HSE06 fit to orders run on Sr₃Cu₂Tc₃O₁₀ (strontium copper technetium oxide) in P1, No. 1, transition: Néel finished: T_N^MF (HSE06, energy mapping) = 1342 K, HSE06 Weiss constant from a fit to ordered spin states = -1278 K, spin-wave bandwidth (HSE06, total-energy mapping) = 253 meV, magnon speed from a fit to HSE06 energies of magnetic configurations = 79.6 km s⁻¹